Calculated properties

formula & symmetry & system & functional & remark & result & observed \\
\hline
Ca$_{2}$Co$_{2}$Ga$_{3}$ & C2/m & - & DFT-r2SCAN & - & energy above hull 122 meV/atom; cohesive energy 3.45 eV/atom; states at Fermi level 0.47 per eV per atom; unenhanced Sommerfeld coefficient 7.70 mJ/(mol K²); density 5.24 g/cm³ & - \\
AgAuS$_{2}$ & C2/m & - & r2SCAN+rVV10 & - & vibrational entropy (50 K) 28.4 J/(mol K); vibrational entropy (100 K) 61.2 J/(mol K); vibrational entropy (200 K) 112.0 J/(mol K); vibrational entropy (298 K) 147.2 J/(mol K); vibrational entropy (600 K) 213.6 J/(mol K); vibrational entropy (1000 K) 264.0 J/(mol K) & - \\
TaPd2Au & I4/mmm & on the lattice of TaPd2Cu & PBEsol+DMFT & - & electronic heat capacity coefficient γ 5.560 mJ/(mol K²) & - \\
CaCrP$_{2}$O$_{7}$ & P$\bar{1}$ & - & r2SCAN+U & - & isochoric heat capacity (50 K) 26 J/(mol K); isochoric heat capacity (100 K) 75 J/(mol K); isochoric heat capacity (200 K) 141 J/(mol K); isochoric heat capacity (298 K) 180 J/(mol K); isochoric heat capacity (600 K) 238 J/(mol K); isochoric heat capacity (1000 K) 258 J/(mol K) & - \\
LiTi$_{3}$N$_{4}$ & Cmmm & - & DFT-r2SCAN & - & energy above hull 17 meV/atom; cohesive energy 6.07 eV/atom; states at Fermi level 0.18 per eV per atom; unenhanced Sommerfeld coefficient 3.36 mJ/(mol K²); density 4.63 g/cm³ & - \\
AgCuAsS$_{4}$ & I$\bar{4}$ & - & DFT-r2SCAN & - & energy above hull 91 meV/atom; cohesive energy 3.17 eV/atom; states at Fermi level 0.61 per eV per atom; unenhanced Sommerfeld coefficient 10.08 mJ/(mol K²); density 3.94 g/cm³ & - \\
CaLaZn$_{2}$Ga$_{2}$ & P$\bar{3}$m1 & - & DFT-r2SCAN & - & energy above hull 9 meV/atom; cohesive energy 3.00 eV/atom; states at Fermi level 0.45 per eV per atom; unenhanced Sommerfeld coefficient 6.30 mJ/(mol K²); density 5.58 g/cm³ & - \\
YIrGa$_{4}$Al & P4/mmm & - & DFT-r2SCAN & - & energy above hull 92 meV/atom; cohesive energy 4.32 eV/atom; states at Fermi level 0.26 per eV per atom; unenhanced Sommerfeld coefficient 4.27 mJ/(mol K²); density 7.70 g/cm³; formation energy with spin-orbit coupling -0.575 eV/atom & - \\
GaTi4N3 & P63/mmc & - & a learned potential, quasi-harmonic to first order, at constant pressure, without any electrons' part, on a structure that the potential relaxed and DFT didn't & - & heat capacity at constant pressure at 300 K by a learned potential 152.8 J/(mol K) & - \\
Y$_{3}$Mg$_{3}$IrZn$_{2}$ & P$\bar{6}$2m & - & DFT-r2SCAN & - & energy above hull 43 meV/atom; cohesive energy 3.47 eV/atom; states at Fermi level 1.02 per eV per atom; unenhanced Sommerfeld coefficient 21.60 mJ/(mol K²); density 5.50 g/cm³; formation energy with spin-orbit coupling -0.402 eV/atom & - \\
TaFe$_{2}$B$_{4}$ & Immm & - & PBEsol+DMFT & - & electronic heat capacity coefficient γ 29.561 mJ/(mol K²) & - \\
Ba3(BO3)As & P63/mmc & - & DFT-r2SCAN & - & isochoric heat capacity (50 K) 64.0 J/(mol K); isochoric heat capacity (100 K) 110.4 J/(mol K); isochoric heat capacity (200 K) 144.0 J/(mol K); isochoric heat capacity (298 K) 160.0 J/(mol K); isochoric heat capacity (600 K) 183.2 J/(mol K); isochoric heat capacity (1000 K) 192.8 J/(mol K) & - \\
HgGa$_{4}$Sb$_{4}$Te & R3m & - & r2SCAN+rVV10, harmonic, at constant volume & - & harmonic heat capacity at 298 K by r2SCAN 239 J/(mol K) & - \\
Cr3Si-type Nb$_{3}$Pt & - & - & PBEsol+DMFT & - & electronic heat capacity coefficient γ 15.792 mJ/(mol K²) & - \\
LaNiCuSi2 & P4/nmm & - & PBEsol+DMFT & - & electronic heat capacity coefficient γ 4.520 mJ/(mol K²) & - \\
rock-salt PbSe & Fm-3m & - & r2SCAN+rVV10 & - & static bulk modulus 54 GPa; bulk modulus at 0 K 54 GPa; bulk modulus at 300 K 51 GPa; heat capacity at constant pressure at 300 K 51.2 J/(mol K); specific heat at 300 K 0.179 J/(g K) & bulk modulus = 54.1 GPa (298 K), heat capacity = 50.61 J/(mol K) (298.15 K) \\
Ta$_{4}$MoC$_{4}$ & I4/m & - & PBEsol+DMFT & - & electronic heat capacity coefficient γ 6.084 mJ/(mol K²) & - \\
gamma′-trinickel aluminide (Ni3Al) & Pm$\bar{3}$m & +3.6% biaxial (110) strain at constant perpendicular cell length & PBEsol+DMFT & - & electronic heat capacity coefficient γ 24.296 mJ/(mol K²) & unstrained Ni3Al (Cu3Au type, Pm-3m): Sommerfeld coefficient = 10.74 ×10⁻⁴ k_B/K per atom (zero field, fit with spin-fluctuation term, low-temperature heat capacity) \\
Pd$_{2}$PtBi$_{6}$ & P$\bar{3}$1m & - & r2SCAN+rVV10 & - & energy above hull 68 meV/atom; cohesive energy 3.54 eV/atom; states at Fermi level 0.48 per eV per atom; unenhanced Sommerfeld coefficient 10.26 mJ/(mol K²); density 11.53 g/cm³; formation energy with spin-orbit coupling -0.128 eV/atom & - \\
Mo$_{3}$PtGeSi$_{3}$ & P4mm & - & PBEsol+DMFT & - & electronic heat capacity coefficient γ 12.784 mJ/(mol K²) & - \\
MgZnGa & C2/m & - & DFT-r2SCAN & - & energy above hull 37 meV/atom; cohesive energy 2.13 eV/atom; states at Fermi level 0.27 per eV per atom; unenhanced Sommerfeld coefficient 1.89 mJ/(mol K²); density 5.05 g/cm³ & - \\
ErGa & Cmcm & - & DFT-r2SCAN & - & energy above hull 0.0 meV/atom; states at Fermi level 0.54 per eV per atom; unenhanced Sommerfeld coefficient 2.54 mJ/(mol K²); density 8.59 g/cm³; net moment without 4f moments 0.22 μB per formula unit & - \\
ZrFe6Ge6 & P6/mmm & - & PBEsol+DMFT & not the ground state & electronic heat capacity coefficient γ 176.0 mJ/(mol K²) & - \\
KBC$_{4}$N$_{4}$ & I4$_{1}$/a & - & DFT-r2SCAN & - & vibrational entropy (50 K) 30 J/(mol K); vibrational entropy (100 K) 84 J/(mol K); vibrational entropy (200 K) 167 J/(mol K); vibrational entropy (298 K) 230 J/(mol K); vibrational entropy (600 K) 361 J/(mol K); vibrational entropy (1000 K) 470 J/(mol K) & - \\